Calculated properties

With r2SCAN, we obtain for LaIrP (space group I41md) a density of 9.71 g/cm^3, a cohesive energy of 6.14 eV atom⁻¹ and an electronic density of states at the Fermi level N(EF) of 0.53 per eV per atom.

With r2SCAN, we obtain for Rb₂NaPdF₆ (space group No. 139) a density of 4.40 g/cm^3, a decomposition energy ΔEd (compound minus competing phases) of -18 meV atom⁻¹ and a cohesive energy of 3.69 eV atom⁻¹. In experiments on it, the density is 4.33 g/cm³ (tetragonal, 298 K).

Calculations on CsTlBr₃ (space group No. 225) with r2SCAN yield a density of 4.80 g/cm^3, a decomposition energy ΔEd (compound minus competing phases) of 9 meV atom⁻¹ and a cohesive energy of 2.65 eV atom⁻¹.

With r2SCAN, we obtain for LiFeO2 (space group P41212) a density of 3.45 g/cm^3, a decomposition energy ΔEd (compound minus competing phases) of 14 meV atom⁻¹ and a cohesive energy of 4.90 eV atom⁻¹. In experiments on LiFeO2 (cubic, Fm-3m), the density is 4.368 g/cm³ (single crystal).